First-principles data

ScCuSi in Pnma, #62, CB electrons by r2SCAN with spin–orbit coupling (remark: The undoped crystal's own electrons and holes change the coefficient by 10 μV/K or more up to 10²¹ per cm³ at 300 K, up to 10²¹ at 600 K and up to 10²¹ at 900 K, and the second set's often at heavier doping and lower temperature too. Those values, of which some even have their sign reversed, hang on the overlap, and on giving electrons and holes the same relaxation time. r2SCAN can close a real gap. HSE06 gives these bands no gap) -> highest power factor over relaxation time (300 K) 0.0068 ×10¹⁰ W/(m K² s), highest power factor over relaxation time (600 K) 0.47 ×10¹⁰ W/(m K² s), highest power factor over relaxation time (900 K) 0.90 ×10¹⁰ W/(m K² s)
Al2CS in I-42d, #122, positive charge carriers (holes) by HSE06 with spin–orbit coupling -> highest power factor over relaxation time (with a coefficient of at least 100 microvolt per K, 300 K) 26 ×10¹⁰ W/(m K² s)
Sr3Si2B6O16 in P-1, #2, CB electrons by r2SCAN with spin–orbit coupling -> highest power factor over relaxation time (300 K) 3.0 ×10¹⁰ W/(m K² s), highest power factor over relaxation time (600 K) 8.6 ×10¹⁰ W/(m K² s), highest power factor over relaxation time (900 K) 15 ×10¹⁰ W/(m K² s)
CaYCuSe2S in Cmcm, #63, positive charge carriers (holes) by HSE06 with spin–orbit coupling -> highest power factor over relaxation time (with a coefficient of at least 100 microvolt per K, 300 K) 4.0 ×10¹⁰ W/(m K² s), highest power factor over relaxation time (with a coefficient of at least 100 microvolt per K, 600 K) 18 ×10¹⁰ W/(m K² s)
Ba3V2Se8 in R-3m, #166, positive charge carriers (holes) by HSE06 with spin–orbit coupling -> highest power factor over relaxation time (600 K) 19 ×10¹⁰ W/(m K² s), highest power factor over relaxation time (900 K) 31 ×10¹⁰ W/(m K² s)
Mg2ZrO4 in C2/m, #12, CB electrons by HSE06 with spin–orbit coupling -> highest power factor over relaxation time (with a coefficient of at least 100 microvolt per K, 300 K) 4.3 ×10¹⁰ W/(m K² s), highest power factor over relaxation time (with a coefficient of at least 100 microvolt per K, 600 K) 16 ×10¹⁰ W/(m K² s)
TlLuS2 in R-3m, electrons by r2SCAN with spin–orbit coupling -> highest power factor over relaxation time (300 K) 13 ×10¹⁰ W/(m K² s), highest power factor over relaxation time (600 K) 34 ×10¹⁰ W/(m K² s), highest power factor over relaxation time (900 K) 57 ×10¹⁰ W/(m K² s)
K2Sn(OH)6 in R-3, holes by HSE06 with spin–orbit coupling (remark: The holes are so heavy that they may hop rather than move in bands, which the calculation assumes) -> highest power factor over relaxation time (300 K) 17 ×10¹⁰ W/(m K² s), highest power factor over relaxation time (600 K) 20 ×10¹⁰ W/(m K² s), highest power factor over relaxation time (900 K) 20 ×10¹⁰ W/(m K² s)
LiNdGe in P-62m, #189, positive charge carriers (holes) by hybrid DFT (HSE06) -> highest power factor over relaxation time (300 K) 14 ×10¹⁰ W/(m K² s), highest power factor over relaxation time (600 K) 36 ×10¹⁰ W/(m K² s), highest power factor over relaxation time (900 K) 55 ×10¹⁰ W/(m K² s)
ZnInON in Pmc21, #26, CB electrons by r2SCAN with spin–orbit coupling (remark: The undoped crystal's own electrons and holes change the coefficient by 10 μV/K or more up to 10¹⁸ per cm³ at 600 K and up to 10¹⁹ at 900 K, and the second set's often at heavier doping and lower temperature too. Those values hang on the gap, and on giving electrons and holes the same relaxation time. r2SCAN usually makes a gap too narrow. HSE06 gives these bands a gap of 1.10 eV) -> highest power factor over relaxation time (with a coefficient of at least 100 microvolt per K, 600 K) 2.5 ×10¹⁰ W/(m K² s), highest power factor over relaxation time (with a coefficient of at least 100 microvolt per K, 900 K) 4.7 ×10¹⁰ W/(m K² s)
AgAuP3 in C2/m, #12, positive charge carriers (holes) by r2SCAN with spin–orbit coupling (remark: The undoped crystal's own electrons and holes change the coefficient by 10 μV/K or more up to 10¹⁸ per cm³ at 300 K, up to 10¹⁹ at 600 K and up to 10²⁰ at 900 K, and the second set's often at heavier doping and lower temperature too. Those values, of which some even have their sign reversed, hang on the gap, and on giving electrons and holes the same relaxation time. r2SCAN usually makes a gap too narrow. HSE06 gives these bands a gap of 0.56 eV) -> highest power factor over relaxation time (300 K) 3.2 ×10¹⁰ W/(m K² s), highest power factor over relaxation time (600 K) 11 ×10¹⁰ W/(m K² s), highest power factor over relaxation time (900 K) 23 ×10¹⁰ W/(m K² s)
alpha-NbO(PO4), CB electrons by r2SCAN with spin–orbit coupling -> highest power factor over relaxation time (300 K) 17 ×10¹⁰ W/(m K² s), highest power factor over relaxation time (600 K) 31 ×10¹⁰ W/(m K² s), highest power factor over relaxation time (900 K) 35 ×10¹⁰ W/(m K² s)
PtTi3S8 in R-3m, holes by HSE06 with spin–orbit coupling -> highest power factor over relaxation time (with a coefficient of at least 100 microvolt per K, 300 K) 9.6 ×10¹⁰ W/(m K² s)
IrSbS in Pca21, holes by r2SCAN with spin–orbit coupling (remark: The undoped crystal's own electrons and holes change the coefficient by 10 μV/K or more up to 10¹⁸ per cm³ at 900 K, and the second set's often at heavier doping and lower temperature too. Those values hang on the gap, and on giving electrons and holes the same relaxation time. r2SCAN usually makes a gap too narrow. HSE06 gives these bands a gap of 1.79 eV) -> highest power factor over relaxation time (300 K) 24 ×10¹⁰ W/(m K² s), highest power factor over relaxation time (600 K) 42 ×10¹⁰ W/(m K² s), highest power factor over relaxation time (900 K) 50 ×10¹⁰ W/(m K² s)
Ba3WO6 in P-1, #2, CB electrons by r2SCAN with spin–orbit coupling -> highest power factor over relaxation time (300 K) 9.5 ×10¹⁰ W/(m K² s), highest power factor over relaxation time (600 K) 23 ×10¹⁰ W/(m K² s), highest power factor over relaxation time (900 K) 31 ×10¹⁰ W/(m K² s)
AuSeO3 in P-1, #2, CB electrons by HSE06 with spin–orbit coupling -> highest power factor over relaxation time (300 K) 12 ×10¹⁰ W/(m K² s), highest power factor over relaxation time (600 K) 18 ×10¹⁰ W/(m K² s), highest power factor over relaxation time (900 K) 16 ×10¹⁰ W/(m K² s)
AgHgVO4 in C2, #5, positive charge carriers (holes) by r2SCAN with spin–orbit coupling -> highest power factor over relaxation time (300 K) 12 ×10¹⁰ W/(m K² s), highest power factor over relaxation time (600 K) 22 ×10¹⁰ W/(m K² s), highest power factor over relaxation time (900 K) 27 ×10¹⁰ W/(m K² s)
luzonite-type InGa3P4, CB electrons by r2SCAN with spin–orbit coupling -> highest power factor over relaxation time (300 K) 20 ×10¹⁰ W/(m K² s), highest power factor over relaxation time (600 K) 69 ×10¹⁰ W/(m K² s), highest power factor over relaxation time (900 K) 130 ×10¹⁰ W/(m K² s)
spinel MgSc2S4, CB electrons by r2SCAN with spin–orbit coupling -> highest power factor over relaxation time (300 K) 9.4 ×10¹⁰ W/(m K² s), highest power factor over relaxation time (600 K) 30 ×10¹⁰ W/(m K² s), highest power factor over relaxation time (900 K) 53 ×10¹⁰ W/(m K² s)
Ca3Ga4O9 in Cmm2, #35, CB electrons by HSE06 with spin–orbit coupling -> highest power factor over relaxation time (300 K) 2.5 ×10¹⁰ W/(m K² s), highest power factor over relaxation time (600 K) 7.1 ×10¹⁰ W/(m K² s), highest power factor over relaxation time (900 K) 12 ×10¹⁰ W/(m K² s)
ZrGeF6 in P2/c, holes by r2SCAN with spin–orbit coupling -> highest power factor over relaxation time (300 K) 10 ×10¹⁰ W/(m K² s), highest power factor over relaxation time (600 K) 16 ×10¹⁰ W/(m K² s), highest power factor over relaxation time (900 K) 18 ×10¹⁰ W/(m K² s)
Ba3YScS6 in R-3c, #167, positive charge carriers (holes) by r2SCAN with spin–orbit coupling -> highest power factor over relaxation time (300 K) 12 ×10¹⁰ W/(m K² s), highest power factor over relaxation time (600 K) 22 ×10¹⁰ W/(m K² s), highest power factor over relaxation time (900 K) 28 ×10¹⁰ W/(m K² s)
SrV2F12 in P-4m2, #115, CB electrons by HSE06 with spin–orbit coupling (remark: The electrons are so heavy that they may hop rather than move in bands, which the calculation assumes) -> highest power factor over relaxation time (300 K) 8.5 ×10¹⁰ W/(m K² s), highest power factor over relaxation time (600 K) 10 ×10¹⁰ W/(m K² s), highest power factor over relaxation time (900 K) 8.9 ×10¹⁰ W/(m K² s)
Ag2In2Se3S in C2, electrons by HSE06 with spin–orbit coupling -> highest power factor over relaxation time (300 K) 1.4 ×10¹⁰ W/(m K² s), highest power factor over relaxation time (600 K) 3.8 ×10¹⁰ W/(m K² s), highest power factor over relaxation time (900 K) 6.9 ×10¹⁰ W/(m K² s)
BaCu2SnS4 in C2, #5, CB electrons by HSE06 with spin–orbit coupling -> highest power factor over relaxation time (300 K) 2.5 ×10¹⁰ W/(m K² s), highest power factor over relaxation time (600 K) 6.2 ×10¹⁰ W/(m K² s), highest power factor over relaxation time (900 K) 10 ×10¹⁰ W/(m K² s)
TlBiTe2 in R-3m, #166, CB electrons by HSE06 with spin–orbit coupling -> highest power factor over relaxation time (300 K) 8.6 ×10¹⁰ W/(m K² s), highest power factor over relaxation time (600 K) 28 ×10¹⁰ W/(m K² s), highest power factor over relaxation time (900 K) 55 ×10¹⁰ W/(m K² s)
BiAuOS in C2/m, electrons by HSE06 with spin–orbit coupling -> highest power factor over relaxation time (300 K) 1.9 ×10¹⁰ W/(m K² s), highest power factor over relaxation time (600 K) 5.0 ×10¹⁰ W/(m K² s), highest power factor over relaxation time (900 K) 9.0 ×10¹⁰ W/(m K² s)
BiAsTeSe2 in R3m, #160, CB electrons by r2SCAN with spin–orbit coupling (remark: The undoped crystal's own electrons and holes change the coefficient by 10 μV/K or more up to 10¹⁹ per cm³ at 600 K and up to 10¹⁹ at 900 K, and the second set's often at heavier doping and lower temperature too. Those values hang on the gap, and on giving electrons and holes the same relaxation time. r2SCAN usually makes a gap too narrow. HSE06 gives these bands a gap of 0.24 eV) -> highest power factor over relaxation time (with a coefficient of at least 100 microvolt per K, 300 K) 1.5 ×10¹⁰ W/(m K² s), highest power factor over relaxation time (with a coefficient of at least 100 microvolt per K, 600 K) 11 ×10¹⁰ W/(m K² s)
stillwellite-type LaGeBO5 in P31, #144, CB electrons by r2SCAN with spin–orbit coupling -> highest power factor over relaxation time (300 K) 2.8 ×10¹⁰ W/(m K² s), highest power factor over relaxation time (600 K) 4.8 ×10¹⁰ W/(m K² s), highest power factor over relaxation time (900 K) 5.0 ×10¹⁰ W/(m K² s)
Hf3TiO8 in P-1, #2, positive charge carriers (holes) by HSE06 with spin–orbit coupling -> highest power factor over relaxation time (300 K) 14 ×10¹⁰ W/(m K² s), highest power factor over relaxation time (600 K) 26 ×10¹⁰ W/(m K² s), highest power factor over relaxation time (900 K) 33 ×10¹⁰ W/(m K² s)
Na3RhCl6 in P-31c, #163, positive charge carriers (holes) by HSE06 with spin–orbit coupling (remark: The holes are so heavy that they may hop rather than move in bands, which the calculation assumes) -> highest power factor over relaxation time (300 K) 4.9 ×10¹⁰ W/(m K² s), highest power factor over relaxation time (600 K) 4.5 ×10¹⁰ W/(m K² s), highest power factor over relaxation time (900 K) 4.7 ×10¹⁰ W/(m K² s)
SnGe2F8 in C2/m, #12, positive charge carriers (holes) by r2SCAN with spin–orbit coupling -> highest power factor over relaxation time (300 K) 19 ×10¹⁰ W/(m K² s), highest power factor over relaxation time (600 K) 25 ×10¹⁰ W/(m K² s), highest power factor over relaxation time (900 K) 26 ×10¹⁰ W/(m K² s)